First-principles data

SnGaCa2 (Amm2) / the Boltzmann equation for a metal (r²SCAN, scaled by Ziman's formula, with PBEsol's spin-orbit correction) / phonon-limited resistivity at 77 K from the Ziman formula (r2SCAN, including any spin-orbit correction) 6.90 micro-ohm cm